Simulation summary

With HSE06 + SOC, we obtain for holes in Zn3SeS2 in Cc a max. power factor/τ (Seebeck magnitude ≥ 100 μV/K, T = 300 K) of 10 ×10¹⁰ W/(m K² s).